HSE06 hybrid DFT gives AgCrO₄ [P2₁/c, No. 14] a calculated band-gap energy of 1.66 eV.

r2SCAN meta-GGA gives Zr₃PdPt₂Zn₃ [P-62m, No. 189] an ε2 at 3 eV excluding the intraband (Drude) term of 12 and an ε2 at 5 eV excluding the intraband (Drude) term of 10.

HSE06 hybrid DFT predicts that TiRhAs [F-43m, No. 216] has a calculated band-gap energy of 1.63 eV.

AFQMC on cohesion (with the RPA's size correction) gives Be₃P₂ [P-42₁m, No. 113] an AFQMC cohesive energy of 3.87 eV/atom and a relative correlation contribution to the cohesive energy of 37 %.

r2SCAN meta-GGA predicts that MgNiTe [F-43m, No. 216] has a rigidity modulus of 51 GPa and an E-modulus of 128 GPa.

DFT (PBEsol) predicts that BaZrTiO₅ [C2/c, No. 15] has a strong optical absorption onset E_onset at 10 μm⁻¹ of 4.149 eV, a spectral reflectance at 589 nm of 14.55 %, a n at 589 nm of 2.234, an optical extinction coefficient at a wavelength of 589 nm of 0.000, a n at 193 nm of 2.324 and an optical extinction coefficient at a wavelength of 193 nm of 1.333.

r2SCAN meta-GGA predicts that a neutral vacancy on the U sublattice in parsonsite (Pb₂UO₂(PO₄)₂) (uranium chemical potential at its upper limit) has an unrelaxed defect formation energy of 22.70 eV and a ΔM_tot of 2 μ_B.

r2SCAN meta-GGA predicts that NaTbP₂S₆ [P-1, No. 2] has an average self-force constant of Na of 20 N/m, an average self-force constant of Tb of 122 N/m, an average self-force constant of P of 393 N/m and an average self-force constant of S of 152 N/m.